VIrTe4 in Pmn2_1 by r2SCAN+rVV10 => d_interlayer (bulk) 6.40 Å, shortest interlayer contact 3.78 Å
C4H10CuN2O4 in C2/m by r2SCAN+rVV10 => d_interlayer (bulk) 3.56 Å, shortest interlayer contact 2.06 Å
potassamide (KNH2) in P2_1/m by r2SCAN+rVV10 => d_interlayer (bulk) 6.07 Å, shortest interlayer contact 2.25 Å